Simulation summary

## Sr2TaNO3 [Immm], biaxially strained by -1.5% in the (001) plane
HSE06 results
longest distance from N to its first shell of neighbours: 1.996 Å
strain normal to the (001) plane: 0.944 %

## C6N6O3 [P21], at 4 GPa
r²SCAN+D3(BJ) results
longest distance from N to its first shell of neighbours: 1.379 Å
change in volume: -16.47 %

## C10H10FeN4O10 [P-1]
r²SCAN+rVV10 results
longest distance from N to its first shell of neighbours: 1.368 Å